Simulation summary

revTPSS run on Na2HCl [R-3m, No. 166] finished: conventional cell volume (hexagonal axes) = 223.1 Å³, number of atoms in the cell = 12